{"compound": "Sc2O3", "space_group": "P63/mmc", "method": "MS-PBEl", "unit cell volume [Å³]": 126.7, "number of formula units Z": 2}